Computed values

| formula | space group | theory | result |
|---|---|---|---|
| ZrAl2CaO6 | R3, rhombohedral | MACE-MPA-0+D3(BJ) (machine-learned potential) | unit cell volume (hexagonal axes, Z = 3) 306.5 Å³ |
| CaMgLa2 | Pmm2 | r2SCAN+SOC | unit-cell volume 137.4 Å³; number of formula units Z 1 |